When SiTe2(01-11) (P-3m1)/CuAl(10-1) (C2/m) is calculated with r2SCAN+rVV10, the work of separation W_sep is 0.83 J/m2, the shortest distance across the interface is 2.38 Å and the ΔΦ (SiTe2 relative to CuAl) is -0.07 eV.
When the Ni-Zn-In compound Ni4ZnIn (space group C2/m) is calculated with r2SCAN meta-GGA, the second-order elastic constant C11 is 237 GPa, the second-order elastic constant C12 is 166 GPa, the second-order elastic constant C13 is 122 GPa, the second-order elastic constant C22 is 195 GPa, the second-order elastic constant C23 is 151 GPa and the second-order elastic constant C33 is 216 GPa.
When La2Y2Si2O (space group I4/mmm) is calculated with r2SCAN meta-GGA, the CIE L* is 71, the color coordinate a* is 3, the b* value is 2 and the CIELAB chroma is 3.
We ran HSE06 hybrid DFT on the Y-In-Al compound Y2InAl (space group Amm2) (fixed Y2InSn cell) and found that its calculated energy gap is 0.0 eV.
When MnPd4PtP (space group P4/mmm) is calculated with GGA-PBEsol, the resistivity ρ at 300 K is 8 μΩ·cm.
When the Mn-Fe compound Mn3Fe4 (space group I4/mmm) is calculated with r2SCAN meta-GGA, the volume dependence of the magnetic moment, ∂ln m/∂ln V is 0.86 and the bulk modulus (K) is 94.9 GPa.
We ran r2SCAN meta-GGA on K2Pd3Tl (space group R-3m) and found that its average QTAIM charge of K is 0.71 e, its average QTAIM charge of Pd is -0.49 e and its average QTAIM charge of Tl is 0.04 e.
We ran r2SCAN meta-GGA on the Mn-Co-Al compound Mn2CoAl3 (space group P4/mmm) and found that its minimum Co–Al interatomic distance is 2.44 Å and its minimum Mn–Al interatomic distance is 2.65 Å.
When Bi4S4I3Cl (space group Cm) is calculated with r2SCAN+D3(BJ) (remark: without LO-TO splitting), the maximum zone-center phonon frequency (no LO-TO splitting) is 253 cm^-1.
When BaLa2Ag3 (space group P4/mmm) is calculated with r2SCAN meta-GGA, the bulk elastic modulus is 42 GPa.
We ran r2SCAN meta-GGA on the Hf-Ir-Ga compound HfIr3Ga2 (space group P4/mmm) and found that its ε′(633 nm) is 10 and its imaginary part of the dielectric constant at a wavelength of 633 nm is 18.
When Pt(100) (Fm-3m)/BaWO4(001) (I4_1/a) is calculated with r2SCAN+rVV10 (remark: this method failed a lab check: work of separation), the work of separation W_sep is 0.83 J/m2.
We ran HSE06+SOC on the Sr-Sn compound Sr2Sn (space group Pnma) and found that its intrinsic c-axis thermopower at 300 K is -532 μV/K, its intrinsic c-axis thermopower at 600 K is -416 μV/K and its intrinsic c-axis thermopower at 900 K is -385 μV/K.
When the Pt-Au compound PtAu4 (space group I4/m) (+1.5% equibiaxial strain in (100)) is calculated with vdW-DF3-opt2, the mean atomic volume is 17 Å^3/atom.
We ran r2SCAN meta-GGA on MgZnIn2Si2N6 (space group P1) and found that its ZnInSiN3–MgInSiN3 mixing energy (Cc endmembers as reference) is 0.657 meV/atom.
We ran r2SCAN meta-GGA on Heusler Pd2HfSn and found that its mean atomic volume is 18 Å^3/atom.
We ran r2SCAN meta-GGA on the Li-W-Ru compound LiWRu2 (space group Fm-3m) and found that its magnetic moment per atom is 0.0 μB/atom.
When a Te_Zn center in cadmium zinc telluride (Cd4ZnTe5) (space group R3m) (growth conditions giving the lowest defect formation energy) is calculated with r2SCAN+rVV10 with HSE06 band edges, the formation energy with the Fermi level at midgap is 1.00 eV.
When SrAgSeCl (space group P4/nmm) is calculated with r2SCAN meta-GGA, the calculated energy gap is 1.6 eV.
When Sc10As3Te3 (space group P-62m) is calculated with GGA-PBEsol, the magnetic moment per atom is 0.0 μB/atom.
We ran r2SCAN meta-GGA on Yb3OSF5 (space group Pm) and found that its enthalpy of formation is -3.7 eV atom⁻¹.
When lanthanum yttrium selenide (La2Y3Se4) (space group Immm) is calculated with r2SCAN+rVV10, the plasma frequency is 3.51 eV, the rms electron group velocity at EF is 4.63 ×10⁵ m/s, the figure of merit ρ0λ is 20.2 ×10⁻¹⁶ Ω m², the minimum unscreened plasma frequency is 2.93 eV, the largest principal plasma frequency is 3.78 eV and the figure of merit ρλ along the optimal transport axis is 16.9 ×10⁻¹⁶ Ω m².
When VMoSb4 (space group Cm) is calculated with r2SCAN meta-GGA, the second-order elastic constant C44 is 86.0 GPa, the second-order elastic constant C55 is 69.0 GPa, the second-order elastic constant C66 is 61.0 GPa, the second-order elastic constant C15 is 10.7 GPa, the second-order elastic constant C25 is 9.9 GPa and the second-order elastic constant C35 is -2.6 GPa.
We ran r2SCAN meta-GGA on (010)-oriented NiSi contact on (001)-oriented silicon, with sulfur substituted for silicon at the interface (1.69 x 10^14 cm^-2) (remark: a nearly equal site gives another shift; an idealized interface; this method failed its lab check) and found that its interfacial segregation energy (Si bulk reference) is -1.55 eV, its E_seg (relative to bulk NiSi) is -1.20 eV, its partitioning energy (bulk NiSi minus bulk Si) is -0.35 eV and its ΔφBn, doped minus clean interface is -0.23 eV.